Simulation summary

SevenNet-0 (machine-learned potential) gives β-K2CO3 a volume of the unit cell of 394.3 Å³, a number of formula units Z of 4 and a volume per atom of 16.43 Å³.

r²SCAN gives CoNi4Be8 (R-3m) a volume of the unit cell (hexagonal axes, Z = 3) of 331.1 Å³ and a volume per atom of 8.490 Å³.